At the r2SCAN+rVV10 level, Ca3PN (100) (Pm-3m) grown on SnO2 (100) (P42/mnm), fit 3 shows a work of separation of 1.76 J/m² and a shortest distance across of 2.02 Å.

According to r2SCAN+rVV10, Ir (111) (Fm-3m) grown on Pt2Si (101) (I4/mmm) has a work of separation of 3.19 J/m², a shortest distance across of 2.32 Å and a contact potential of 0.607 eV.

According to r2SCAN+rVV10, Th (111) (Fm-3m) grown on AlN (0001)B (P63mc), fit 2 (remark: this method failed a lab check: work of separation) has a work of separation of 3.20 J/m².

At the r2SCAN+rVV10 level, Co2FeAl (111) (Fm-3m) grown on Ti5Al2C3 (0001) (R-3m) shows a work of separation of 4.65 J/m², a shortest distance across of 2.36 Å and a contact potential of -0.27 eV.

At the r2SCAN+rVV10 level, Sn (100) (I41/amd) grown on SrHg (110) (Pm-3m) shows a work of separation of 1.38 J/m², a shortest distance across of 2.98 Å and a contact potential of 1.23 eV.

At the r2SCAN+rVV10 level, TaVO5 (100) (Pnma) grown on GeTe (11-20) (R3m) shows a work of separation of 0.28 J/m² and a shortest distance across of 1.96 Å.

At the r2SCAN+rVV10 level, an Al3Sc (111)/SrO-terminated SrTiO3 (001) (cubic perovskite type) stack (remark: this method failed its lab check) shows a work of separation of 0.90 J/m², a work of adhesion (at most twice the metal's surface energy) of 0.90 J/m² and a contact angle of 113 degrees.

According to r2SCAN+rVV10, Pnnm PtGe2(110) on Pca21 ZrO2(110) (remark: this method failed a lab check: work of separation) has a work of separation of 0.94 J/m².

According to r2SCAN+rVV10, F-43m GaAs(100) on P4/nmm AgLaOS(001) has a work of separation of 1.59 J/m², a shortest distance across of 2.30 Å and an interface dipole of 0.0251 eV.

According to r2SCAN+rVV10, a V (110)/Hf-terminated SrHfO3 (010) (orthorhombic perovskite type) stack (remark: this method failed a lab check: a work of adhesion's change between two substrates) has a work of separation of 2.04 J/m², a work of adhesion (at most twice the metal's surface energy) of 2.04 J/m² and a contact angle of 108 degrees.

According to r2SCAN+rVV10, In (101) (I4/mmm) grown on Hf2N2S (01-11) (P-3m1) (remark: this method failed a lab check: work of separation) has a work of separation of 0.647 J/m².

At the r2SCAN+rVV10 level, Bi(0001) on TiO2(101) (anatase structure) (remark: this method failed a lab check: a work of adhesion's change between two substrates) shows a work of separation of 0.390 J/m² and a work of adhesion (at most twice the metal's surface energy) of 0.387 J/m².

At the r2SCAN+rVV10 level, the Ta2PdS6 bilayer (remark: this method failed a lab check: work of separation) shows a work of separation of 0.339 J/m².

According to r2SCAN+rVV10, GaN (110) (F-43m) grown on SnO2 (110) (P42/mnm) has a work of separation of 1.09 J/m², a shortest distance across of 1.92 Å and an interface dipole of -0.26 eV.

According to r2SCAN+rVV10, Pb2ZrTiO6 (100) (I4mm) [perovskite (110)] grown on CdSiAs2 (110) (I-42d) has a work of separation of 1.03 J/m², a shortest distance across of 1.65 Å and an interface dipole of -1.70 eV.

At the r2SCAN+rVV10 level, a Tl (0001)/AlF3 (11−20) (rhombohedral trifluoride type) stack (remark: this method failed a lab check: a work of adhesion's change between two substrates) shows a work of separation of 0.21 J/m², a work of adhesion (at most twice the metal's surface energy) of 0.21 J/m² and a contact angle of 123 degrees.